First-principles data

Crystal, Symmetry, Method, Remark, Result
hexagonal La₂O₂S, -, r²SCAN, -, total spin moment per formula unit 0.00 μB
monoclinic SbO₂F, "P2₁/c, monoclinic", r2SCAN+rVV10, -, magnetic moment per formula unit 0.00 μB
monoclinic WOBr₃, "C2/m, monoclinic", r2SCAN+rVV10, -, net magnetic moment 0.00 μB/formula unit
Y2GeI2, R-3m, rev-vdW-DF2, -, magnetic moment 0.00 μB per formula unit
orthorhombic CaEr₆Ir₂Po₂, "Imm2, orthorhombic", r²SCAN, 4f moments left out, total spin moment 1.24 μB per formula unit
cubic LiRhTl₂, "Fm3̄m, cubic", r²SCAN, -, total magnetic moment 0.00 μB per formula unit
tetragonal Rb₂ZnSnS₄, "I4̄, tetragonal", r²SCAN, -, net magnetic moment 0.00 μB per formula unit
cubic V₃Zn, "Pm3̄m, cubic", AM05, -, magnetic moment per formula unit 0.36 μB
Ce2SbTe, P4/mmm, r2SCAN+rVV10, -, magnetic moment 2.29 μB/formula unit
trigonal NiCo₂Pd, "P3m1, trigonal", PBEsol, another spin order may be lower, magnetic moment per formula unit 4.27 μB
LaScSbF, I4/mmm, r2SCAN+rVV10, the magnetic order is undecided, total spin moment per formula unit 0.61 μB
tetragonal Tl₂SrCl₄, "I4/mmm, tetragonal", r2SCAN+rVV10, -, magnetic moment 0.00 μB/formula unit
tetragonal LiBS₂, "I4̄2d, tetragonal", r²SCAN, -, total magnetization per formula unit 0.00 μB
tetragonal LiCa₂RhH₅, "P4/mmm, tetragonal", r²SCAN, -, total magnetic moment 0.00 μB per formula unit
orthorhombic Li₂CuAlAs₂, "Ibam, orthorhombic", r2SCAN+rVV10, -, magnetic moment 0.00 μB/formula unit
MnO(SeO3), P21/m, r²SCAN, -, net moment 0.00 μB/formula unit